First-principles data

| Formula | Space group | Functional | Result |
|---|---|---|---|
| L12 PdCu3 | Pm-3m, cubic | PBEsol | unit cell volume (Z = 1) 48.82 Å³ |
| orthorhombic SnSiSe4 | Cmmm, orthorhombic | PBE | unit cell volume 303.0 Å³; number of formula units Z 2 |
| rhombohedral La2AsN | R-3m, rhombohedral | MACE-MPA-0+D3(BJ) (machine-learned potential) | unit cell volume (hexagonal axes) 272.9 Å³; number of formula units Z 3; volume per atom 22.74 Å³ |
| hexagonal ZrMoS2Te2 | P-6m2, hexagonal | optPBE-vdW | conventional cell volume (6 atoms) 141.4 Å³ |